First-principles data

Crystal	Space group	Method	Result
monoclinic La3SbTe3	Cc, #9	r²SCAN+rVV10	unit cell volume 901.9 Å³; number of atoms in the cell 28; volume per atom 32.21 Å³
Sr2TiTaO6	P4/mmm	MACE-MPA-0 (machine-learned potential)	volume of the conventional unit cell (Z = 1) 129.4 Å³; volume per atom 12.94 Å³
HgCd4S5	R3m	r2SCAN	unit cell volume (hexagonal axes) 765.3 Å³; number of formula units Z 3; volume per atom 25.51 Å³
orthorhombic La2Ni2Cu	Cmcm, #63	r2SCAN	unit-cell volume 421.8 Å³; number of atoms in the cell 20
K3AuPo2	R-3c	r²SCAN+rVV10	conventional cell volume (hexagonal axes) 1529 Å³; number of formula units Z 6
YScRu	P-62m	r2SCAN	unit cell volume (Z = 3) 193.2 Å³; volume per atom 21.47 Å³
rhombohedral RbZn2BO3Br2	R32, #155	LDA	conventional cell volume (hexagonal axes, Z = 3) 599.7 Å³
hexagonal HfZr5S6	P-62m, #189	r2SCAN	cell volume (Z = 1) 237.1 Å³